DFT results

| crystal | symmetry | theory | result |
|---|---|---|---|
| orthorhombic Ir2Pd3RuSi3 | Amm2 | BEEF-vdW | unit cell volume (18 atoms) 260.9 Å³; volume per atom 14.50 Å³ |
| monoclinic AgCl4F2FrSn | C2 | GGA-PBEsol | cell volume V 527.7 Å³; number of formula units Z 2 |
| orthorhombic HfNb5 | Cmmm | r²SCAN | cell volume (Z = 2) 223.9 Å³ |
| trigonal PbSSeZn | P3m1 | PET-OMAD-S (machine-learned potential) | conventional cell volume 99.03 Å³; number of atoms in the cell 4 |
| Hf3Cl10 | P-1 | GGA-PBEsol | unit cell volume 421.1 Å³; number of formula units Z 1 |
| tetragonal BaCuFTe | P4/nmm | PET-OMat-S (machine-learned potential) | unit-cell volume (Z = 2) 188.6 Å³ |
| trigonal CuNaNb2S4 | P3m1 | r²SCAN | cell volume V 137.5 Å³; number of atoms in the cell 8 |
| monoclinic Li2Pb2S3 | C2/m | WC | unit cell volume (Z = 2) 311.9 Å³ |
| YScO3 | R3c | SevenNet-l3i5 (machine-learned potential) | cell volume (hexagonal axes) 396.0 Å³; number of formula units Z 6 |
| RbGd2AlTa2O10 | P21/c | r2SCAN+rVV10 | unit cell volume (32 atoms) 419.2 Å³ |
| HfTa2Co2CuInSn2 | P3m1 | r²SCAN | unit cell volume 161.6 Å³; number of atoms in the cell 9 |
| monoclinic AgF8InZr | C2/c | HSE | volume of the conventional unit cell (44 atoms) 629.2 Å³ |
| MgVSbO6 | Cm | PET-OMAD-S (machine-learned potential) | cell volume V (18 atoms) 210.4 Å³; volume per atom 11.69 Å³ |
| beta-tin silicon | - | rSCAN | volume of the unit cell 60.66 Å³; number of atoms in the cell 4; volume per atom 15.17 Å³ |
| Ag7Mg | Fmmm | GGA-PBEsol | volume of the unit cell (32 atoms) 537.5 Å³ |
| trigonal B3Ga2P6Sc | P3m1 | rev-vdW-DF2 | unit cell volume 196.1 Å³; number of formula units Z 1 |